DFT results

| Crystal | Space group | System | Theory | Hole deformation potential [eV] |
|---|---|---|---|---|
| IrRhTiHfLi2GeSi | #160 | temperature: 900, bands: hse06, carriers: holes, doping: 19 | strained cells' levels (r²SCAN, without spin-orbit coupling) | 1.6 |
| Ga2Te2S | #9 | - | strained cells' levels (r²SCAN, without spin-orbit coupling) | 1.8 |